Computed values

According to PET-OMAD-S (machine-learned potential), L12 LuPt3 in Pm-3m has a wavenumber of the lowest-lying optical phonon at the Brillouin zone centre (negative if imaginary) of 114.7 cm⁻¹, an average linear CTE at 300 K of 9.995 ppm/°C, a heat-capacity-weighted average of the mode Grüneisen parameters at 300 K of 2.314, a Cp(300 K) of 99.56 J/(mol K) and an entropy at 298.15 K of 170.84 J/(mol K). At the PET-OMAD-S (machine-learned potential) level, L21 HfNi2Sn shows a wavenumber of the lowest-lying optical phonon at the Brillouin zone centre (negative if imaginary) of 116.2 cm⁻¹, an average linear CTE at 300 K of 14.65 ppm/°C, a heat-capacity-weighted average of the mode Grüneisen parameters at 300 K of 2.546, a Cp(300 K) of 99.68 J/(mol K) and an entropy at 298.15 K of 158.44 J/(mol K).